1. orthorhombic NbMo$_2$Ir (space group Ama2): MS-PBEl average DOS within approximately ±0.2 eV of the Fermi level 1.025 states/eV per atom
2. Heusler NbCo$_2$Al, (110) facet, 6.3-Å-thick slab: PBEsol average DOS within approximately ±0.2 eV of the Fermi level 0.843 states/eV per atom, spin polarization near the Fermi level -2.94 %
3. orthorhombic Ta$_3$Ru$_3$Pd$_2$ (space group Pmmm), under biaxial strain of -0.75% in the (100) plane: WC average DOS within approximately ±0.2 eV of the Fermi level 0.743 states/eV per atom
4. rhombohedral Pt$_4$B (space group R$\bar{3}$m), (0001) facet, 5.3-Å-thick slab: r2SCAN (remark: doubtful) average DOS within approximately ±0.2 eV of the Fermi level 0.818 states/eV per atom
5. TiRuRhZn, (110) film, about 9 Å thick, with Co for the outermost Rh: r2SCAN average DOS within approximately ±0.2 eV of the Fermi level 0.701 states/eV per atom
6. monoclinic PtPd$_2$NiGe$_4$ (space group Pm): SOGGA11 average DOS within approximately ±0.2 eV of the Fermi level 0.306 states/eV per atom
7. Co2Sn3 (space group P63/mmc): WC average DOS within approximately ±0.2 eV of the Fermi level 0.779 states/eV per atom
8. monoclinic WMo$_2$Te$_6$ (space group C2/m): SCAN+rVV10 (remark: doubtful: the average over energy may be far from the value at the Fermi level itself, and can even change the other way) average DOS within approximately ±0.2 eV of the Fermi level 0.543 states/eV per atom
9. RhNiCu3Al5 (space group P4mm), +1% biaxial strain in the (100) plane: r²SCAN+SOC average DOS within approximately ±0.2 eV of the Fermi level 0.296 states/eV per atom
10. tetragonal WRuCo$_2$ (space group P4/mmm): BEEF-vdW average DOS within approximately ±0.2 eV of the Fermi level 0.880 states/eV per atom, average band velocity magnitude at E$_F$ 2.957 10⁵ m/s, shear modulus (VRH average) 155.4 GPa, Hill-averaged Young's modulus 392.5 GPa, C$_{11}$ 420.2 GPa, C$_{12}$ 241.6 GPa
11. 3R-NbS2 (space group R3m), -0.5% biaxial strain in the (0001) plane: HSE06+D3(BJ) average DOS within approximately ±0.2 eV of the Fermi level 0.681 states/eV per atom, average band velocity magnitude at E$_F$ 3.068 10⁵ m/s, energy relative to the unstrained structure 0.903 meV/atom, direction-averaged in-plane stress σ$_{ip}$ (positive for tension) -1.450 GPa
12. Nb4B2SnTe (space group P-6m2): HSE06 average DOS within approximately ±0.2 eV of the Fermi level 0.319 states/eV per atom, shear modulus (VRH average) 102.5 GPa, Hill-averaged Young's modulus 254.5 GPa, C$_{11}$ 269.1 GPa, C$_{12}$ 89.68 GPa, C$_{13}$ 121.0 GPa
13. D03 Fe$_3$Ga, P = 6 GPa: HISS average DOS within approximately ±0.2 eV of the Fermi level 0.299 states/eV per atom, spin polarization near the Fermi level -33.13 %, largest on-site spin moment 3.258 μ_B; vs experiment: Fe3Ga (Fm-3m) at ambient pressure: ordered moment = 2.18 μB (for Fe, 298 K, site D)
14. tetragonal AgVGe (space group P4/nmm): r2SCAN average DOS within approximately ±0.2 eV of the Fermi level 0.791 states/eV per atom, direction-averaged Drude plasma frequency 3.788 eV, intraband plasma energy for polarisation parallel to the basal plane 4.294 eV, c-axis Drude plasma frequency 2.485 eV, direction-averaged resistivity scaling figure of merit (ρ$_{0λ}$) 12.78 10⁻¹⁶ Ω m², ab-plane ρ × λ 10.47 10⁻¹⁶ Ω m²
15. orthorhombic InGa$_3$As$_2$Bi$_2$ (space group Amm2): AM05 average DOS within approximately ±0.2 eV of the Fermi level 0.076 states/eV per atom
16. CaIn3Bi2 (space group C2/c), (110) surface, 11.2 Å film: r²SCAN+SOC average DOS within approximately ±0.2 eV of the Fermi level 0.284 states/eV per atom
17. trigonal In$_2$Se (space group P$\bar{3}$m1): vdW-DF3-opt1 average DOS within approximately ±0.2 eV of the Fermi level 0.300 states/eV per atom, average band velocity magnitude at E$_F$ 8.545 10⁵ m/s
18. AgCuPS4 (space group I-4), -4.5% biaxial strain in the (001) plane: LDA average DOS within approximately ±0.2 eV of the Fermi level 0.840 states/eV per atom, energy relative to the unstrained structure 2.866 meV/atom, direction-averaged in-plane stress σ$_{ip}$ (positive for tension) -0.265 GPa
19. WTaSi2C4 (space group P3m1): rev-vdW-DF2 average DOS within approximately ±0.2 eV of the Fermi level 0.335 states/eV per atom
20. orthorhombic BaSrCu$_3$O$_5$ (space group Amm2), under biaxial strain of -2% in the (001) plane: AM05 average DOS within approximately ±0.2 eV of the Fermi level 0.328 states/eV per atom, energy relative to the unstrained structure 6.184 meV/atom, direction-averaged in-plane stress σ$_{ip}$ (positive for tension) -3.605 GPa
21. trigonal Pd$_2$In$_3$ (space group P$\bar{3}$m1): LDA average DOS within approximately ±0.2 eV of the Fermi level 0.290 states/eV per atom
22. orthorhombic Ca$_2$ScN$_3$ (space group Immm): rSCAN (remark: doubtful: a missing or small moment may come from starting with too little spin, or none) average DOS within approximately ±0.2 eV of the Fermi level 0.948 states/eV per atom
23. orthorhombic RuCoNi$_2$ (space group Imm2), uniaxially strained by +1.5% along [001]: r2SCAN average DOS within approximately ±0.2 eV of the Fermi level 0.909 states/eV per atom, average band velocity magnitude at E$_F$ 2.967 10⁵ m/s, spin polarization near the Fermi level -54.58 %, largest on-site spin moment 1.889 μ_B
24. tetragonal Mg$_4$AlSe$_5$ (space group I4/mmm): PBEsol average DOS within approximately ±0.2 eV of the Fermi level 0.090 states/eV per atom
25. tetragonal CoPt$_3$ (space group P4/mmm), (110) facet, 7.7-Å-thick slab: PBEsol (remark: doubtful) average DOS within approximately ±0.2 eV of the Fermi level 1.171 states/eV per atom
26. NiCuTe, thin (001)-oriented layer, approximately 12 Å thick, indexed in the ordered unit cell, with Mn on the outermost Cu sites: LDA average DOS within approximately ±0.2 eV of the Fermi level 0.492 states/eV per atom, spin polarization near the Fermi level 5.42 %, largest on-site spin moment 3.746 μ_B
27. TiHf2Ga (space group P4/mmm), on the lattice of TiNb2Ga: PBEsol average DOS within approximately ±0.2 eV of the Fermi level 1.031 states/eV per atom, direction-averaged Drude plasma frequency 3.904 eV, intraband plasma energy for polarisation parallel to the basal plane 4.014 eV, c-axis Drude plasma frequency 3.675 eV, direction-averaged resistivity scaling figure of merit (ρ$_{0λ}$) 10.23 10⁻¹⁶ Ω m², ab-plane ρ × λ 9.442 10⁻¹⁶ Ω m²
28. tetragonal InAu$_5$Al (space group P4/mmm): r²SCAN+SOC average DOS within approximately ±0.2 eV of the Fermi level 0.281 states/eV per atom
29. orthorhombic Ca$_2$Ni$_2$Zn (space group Immm), (100) facet, 6.1-Å-thick slab: HSE03 (remark: doubtful) average DOS within approximately ±0.2 eV of the Fermi level 0.421 states/eV per atom
30. tetragonal Mn$_4$FePtPd$_4$ (space group P4mm), constrained to the Mn$_4$FePtNi$_4$ lattice: AM05 average DOS within approximately ±0.2 eV of the Fermi level 0.718 states/eV per atom, spin polarization near the Fermi level -18.84 %, largest on-site spin moment 3.668 μ_B
31. Zr3GeN (space group Cmcm): vdW-DF2 average DOS within approximately ±0.2 eV of the Fermi level 0.501 states/eV per atom
32. Hf2VIn (space group P4/mmm): optB88-vdW average DOS within approximately ±0.2 eV of the Fermi level 1.073 states/eV per atom, average band velocity magnitude at E$_F$ 2.838 10⁵ m/s